Formula & Space group & Theory & Remark & m*/m$_{band}$ (DMFT) & DMFT-calculated electronic heat capacity coefficient per f.u. [mJ/(mol K²)] & Equal-time local moment from DMFT [μB] & Local magnetic moment at long times in dynamical mean-field theory [μB] & Charge gap of the paramagnetic DMFT solution [eV] \\
\hline
NbBa$_{2}$O$_{4}$ & I4/mmm & r²SCAN+DMFT at 600 K, paramagnetic & - & 1.44 & 11.7 & 1.467 & 0.37 & 0.0 \\
Re$_{2}$Pr$_{3}$N$_{6}$ & I4/mmm & r²SCAN+DMFT at 600 K, paramagnetic & 4f moments left out; 4f levels left out & 1.09 & 6.6 & 1.703 & 0.10 & 0.0 \\
Ti$_{3}$GeN & Cmcm & PBEsol+DMFT at 600 K, paramagnetic & - & 1.18 & 7.1 & 1.586 & 0.08 & 0.0 \\